Simulation summary

crystal, space group, functional, result
rhombohedral CaAl₄As₄Se, R3m, PET-OMat-S (machine-learned potential), "unit cell volume (hexagonal axes, Z = 3) 763.7 Å³; volume per atom 25.46 Å³"
hexagonal CdZn₂S₃, P6₃mc, Stillinger-Weber (force field), unit cell volume (12 atoms) 256.2 Å³
Au, -, GGA-PBEsol, unit cell volume (4 atoms) 69.14 Å³; volume per atom 17.29 Å³
tetragonal NbZr₂GeO₈, P4̄m2, MACE-MPA-0 (machine-learned potential), unit cell volume 135.1 Å³; number of atoms in the cell 12
tetragonal YAl₃N₄, I4/mmm, MACE-MPA-0+D3(BJ) (machine-learned potential), unit cell volume 163.8 Å³; number of formula units Z 2
ScAsO4, Cmmm, r2SCAN meta-GGA, unit cell volume (Z = 2) 126.6 Å³
rhombohedral (H₃O)GeCl₃, R3, r2SCAN+D4, "unit cell volume (hexagonal axes, 24 atoms) 482.9 Å³"
rhombohedral CdPbTe₂, R3m, LAK, unit cell volume (hexagonal axes) 522.8 Å³; number of atoms in the cell 12